DFT results

1. Ga2ZnCuZr4 (space group R-3m, No. 166): DFT (PBEsol) unit cell volume (hexagonal axes, 24 atoms) 426.3 Å³, volume per atom 17.76 Å³
2. NiGeO3 (space group R-3, No. 148): hybrid DFT (HSE06) conventional cell volume (hexagonal axes, 30 atoms) 287.7 Å³
3. Pt3Ag5 (space group Pm): EAM (force field) unit-cell volume 127.7 Å³, number of atoms in the cell 8
4. CdMg2O3 (space group Immm, No. 71): r2SCAN0 volume of the conventional unit cell 125.8 Å³, number of atoms in the cell 12, volume per atom 10.48 Å³
5. VCu12As3S16 (space group R3c, No. 161): DFT (r2SCAN) volume of the conventional unit cell (hexagonal axes, Z = 6) 3469 Å³
6. CrBO4 (space group I-4): PBEsol+U unit-cell volume (Z = 2) 144.5 Å³, volume per atom 12.04 Å³
7. GeSi11 (space group P31m, No. 157): DFT (r2SCAN) unit-cell volume 243.6 Å³, number of formula units Z 1
8. wurtzite gallium arsenide: PET-OMat-S+D3(BJ) (machine-learned potential) cell volume V (4 atoms) 91.82 Å³
9. zirconium ditelluride (ZrTe2) (space group Cmce, No. 64): r2SCAN+rVV10 conventional cell volume (Z = 4) 384.5 Å³
10. BaCa2ZnO4 (space group Cmmm): DFT (r2SCAN) unit-cell volume 229.6 Å³, number of atoms in the cell 16
11. Li2SrGeS4 (space group I-42m): DFT-LDA unit-cell volume 316.4 Å³, number of formula units Z 2
12. Ga3AuSc3Ge2 (space group P-62m, No. 189): r2SCAN+rVV10 cell volume V (9 atoms) 160.4 Å³
13. LiVO2 (space group R3m): DFT (PBE) (remark: doubtful) unit cell volume (hexagonal axes) 104.6 Å³, number of atoms in the cell 12, volume per atom 8.717 Å³
14. AgI3 (space group R-3m): MS0 cell volume (hexagonal axes, Z = 3) 476.2 Å³
15. FeNbTa4 (space group C2/m, No. 12): DFT (PBEsol) unit-cell volume (12 atoms) 195.5 Å³
16. TaTi2GeSi5 (space group C2, No. 5): DFT (PBEsol) conventional cell volume (Z = 2) 256.3 Å³, volume per atom 14.24 Å³